DFT results

protactinium hafnium selenide PaHf₂Se₆ in C2/m / r2SCAN+rVV10 / energy above hull 61 meV/atom / cohesive energy 5.56 eV/atom / states at Fermi level 0.31 per eV per atom / unenhanced Sommerfeld coefficient 6.66 mJ/(mol K²) / density 7.19 g/cm³ / formation energy with spin-orbit coupling -1.519 eV/atom
La₂AgAuZn₄ intermetallic in Amm2 / r²SCAN / energy above hull 34 meV/atom / cohesive energy 2.95 eV/atom / states at Fermi level 0.59 per eV per atom / unenhanced Sommerfeld coefficient 11.04 mJ/(mol K²) / density 8.47 g/cm³ / formation energy with spin-orbit coupling -0.459 eV/atom
tantalum oxide Ta₂O₅ in Pbam / r²SCAN / isochoric heat capacity (50 K) 26.6 J/(mol K) / isochoric heat capacity (100 K) 60.9 J/(mol K) / isochoric heat capacity (200 K) 106.4 J/(mol K) / isochoric heat capacity (298 K) 130.2 J/(mol K) / isochoric heat capacity (600 K) 158.9 J/(mol K) / isochoric heat capacity (1000 K) 168.7 J/(mol K); vs measured: Ta2O5 (phase not stated): heat capacity 134.3 J/(mol K) (294.2 K)
Pd3Zn in I4/mmm / r²SCAN / energy above hull 24 meV/atom / cohesive energy 3.78 eV/atom / states at Fermi level 0.56 per eV per atom / unenhanced Sommerfeld coefficient 5.32 mJ/(mol K²) / density 10.99 g/cm³
europium nickel aluminum silicide EuNiAl₄Si₂ in P4/mmm / r²SCAN / energy above hull 0.0 meV/atom / cohesive energy 4.29 eV/atom / states at Fermi level 0.25 per eV per atom / unenhanced Sommerfeld coefficient 4.72 mJ/(mol K²) / density 4.53 g/cm³
Nb4AlSiC2 in P-6m2 / PBEsol+DMFT / electronic heat capacity coefficient γ 5.880 mJ/(mol K²)
CoAl2 in I4/mmm / PBEsol+DMFT / electronic heat capacity coefficient γ 4.752 mJ/(mol K²)
BaRh₃Ga₂ intermetallic in P6/mmm / r²SCAN / energy above hull 0.0 meV/atom / cohesive energy 4.67 eV/atom / states at Fermi level 0.39 per eV per atom / unenhanced Sommerfeld coefficient 5.46 mJ/(mol K²) / density 8.85 g/cm³
lanthanum ruthenium osmium silicide LaRuOsSi₂ in I4̄m2 / r2SCAN, quasi-harmonic to first order, at constant pressure, with the electrons' part, if any / heat capacity at constant pressure at 300 K by r2SCAN 113.5 J/(mol K)
RhPtZnSn intermetallic in Pmmm / PBEsol+DMFT / electronic heat capacity coefficient γ 2.596 mJ/(mol K²)
amorphous Zn50In40Sn10 oxide / r2SCAN+rVV10 (remark: a learned potential made the glass) / vibrational entropy at 300 K 2.75 k_B per atom / zero-point energy 59.4 meV/atom
Ba₂Y₂Sc₆In₄O₃ in I4/mmm / r2SCAN+rVV10, harmonic, at constant volume / harmonic heat capacity at 298 K by r2SCAN 393 J/(mol K)
Sc₂W₂Si₂C in C2/m / r²SCAN / energy above hull 71 meV/atom / cohesive energy 6.37 eV/atom / states at Fermi level 0.22 per eV per atom / unenhanced Sommerfeld coefficient 3.64 mJ/(mol K²) / density 7.78 g/cm³ / formation energy with spin-orbit coupling -0.512 eV/atom
GeSb₄Te₄ in P3̄m1 / r2SCAN+rVV10 / energy above hull 23 meV/atom / cohesive energy 2.88 eV/atom / states at Fermi level 0.03 per eV per atom / unenhanced Sommerfeld coefficient 0.72 mJ/(mol K²) / density 6.40 g/cm³ / formation energy with spin-orbit coupling -0.068 eV/atom; vs measured: GeSb4Te4 (trigonal): density 6.507 g/cm³ (calculated from X-ray cell)
WNiIr₂ intermetallic in I4/mmm / r²SCAN / energy above hull 48 meV/atom / cohesive energy 6.97 eV/atom / states at Fermi level 0.84 per eV per atom / unenhanced Sommerfeld coefficient 7.88 mJ/(mol K²) / density 18.99 g/cm³ / formation energy with spin-orbit coupling -0.251 eV/atom
barium copper sulfide BaCu₂S₃ in Immm / r²SCAN / energy above hull 54 meV/atom / cohesive energy 4.07 eV/atom / states at Fermi level 0.49 per eV per atom / unenhanced Sommerfeld coefficient 6.84 mJ/(mol K²) / density 4.93 g/cm³